Calculated properties

## Ca<sub>3</sub>Fe<sub>2</sub>Re<sub>2</sub>O<sub>12</sub> (P1, no. 1)
r²SCAN+U results
unit cell volume: 226.9 Å³
number of atoms in the cell: 19

## RbKPdCl<sub>4</sub> (Pmmm, no. 47)
r²SCAN+rVV10 results
unit cell volume: 207.8 Å³
number of atoms in the cell: 7

## rutile-type tungsten dioxide
PBE results
unit cell volume: 67.85 Å³
number of atoms in the cell: 6

## Na<sub>3</sub>Br<sub>2</sub>Cl (Cmcm, no. 63)
LDA results
unit cell volume (Z = 4): 549.5 Å³

## PtNi<sub>2</sub>Si<sub>4</sub> (R-3m, no. 166)
HSEsol results
unit cell volume (hexagonal axes, 21 atoms): 277.6 Å³

## Ba<sub>3</sub>As<sub>2</sub>O<sub>6</sub> (R-3m, no. 166)
r2SCAN results
unit cell volume (hexagonal axes, Z = 3): 601.9 Å³

## Co<sub>7</sub>Rh (Amm2, no. 38)
MACE-MPA-0 (machine-learned potential) results
unit cell volume: 182.9 Å³
number of formula units Z: 2

## Mn3FeSi4 (R3)
PBEsol results
unit cell volume (hexagonal axes, Z = 3): 264.8 Å³

## PtGeO3 (P-1)
r2SCAN results
unit cell volume (80 atoms): 839.2 Å³
volume per atom: 10.49 Å³

## YIn<sub>3</sub>N<sub>4</sub> (Cmmm, no. 65)
PBE results
unit cell volume: 215.8 Å³
number of formula units Z: 2

## Ba<sub>2</sub>SrSc<sub>4</sub>O<sub>9</sub> (R-3m, no. 166)
SevenNet-0 (machine-learned potential) results
unit cell volume (hexagonal axes): 700.4 Å³
number of atoms in the cell: 48

## Hf3Co2Au3 (P4/mmm)
r2SCAN results
unit cell volume (8 atoms): 138.2 Å³

## TiNbCo<sub>2</sub>Si<sub>2</sub> (Cm, no. 8)
HSE06 results
unit cell volume: 173.5 Å³
number of atoms in the cell: 12
volume per atom: 14.46 Å³

## V<sub>2</sub>GeN (P6<sub>3</sub>/mmc, no. 194)
r2SCAN results
unit cell volume (Z = 2): 95.20 Å³

## LiGa3 (Pm-3m)
PET-MAD-S 1.6 (machine-learned potential) results
unit cell volume (Z = 1): 65.33 Å³

## Pd<sub>2</sub>P (Fm-3m, no. 225)
PET-OMAD-S (machine-learned potential) results
unit cell volume: 179.9 Å³
number of formula units Z: 4

## RbScSnI<sub>6</sub> (P312, no. 149)
r²SCAN+rVV10 results
unit cell volume: 402.5 Å³
number of atoms in the cell: 9
volume per atom: 44.72 Å³

## potassium niobate (P4mm, no. 99)
WC results
unit cell volume (Z = 1): 64.24 Å³

## Ba<sub>2</sub>TiSnO<sub>6</sub> (P4/mmm, no. 123)
rigid-ion Morse (force field) results
unit cell volume: 134.4 Å³
number of atoms in the cell: 10

## Ga<sub>4</sub>Al<sub>3</sub>Sb<sub>2</sub>As<sub>5</sub> (R3m, no. 160)
r2SCAN results
unit cell volume (hexagonal axes, Z = 3): 1034 Å³

## In<sub>4</sub>Pb (C2/m, no. 12)
r2SCAN results
unit cell volume: 274.5 Å³
number of atoms in the cell: 10
volume per atom: 27.45 Å³

## MgSnTeO<sub>6</sub> (P312, no. 149)
r2SCAN results
unit cell volume: 105.8 Å³
number of atoms in the cell: 9

## sudovikovite (platinum diselenide)
rVV10 results
unit cell volume: 65.36 Å³
number of atoms in the cell: 3

## IrPt2Fe (Pmmm)
PET-OMat-S (machine-learned potential) results
remark: not the ground state
unit cell volume: 58.35 Å³
number of formula units Z: 1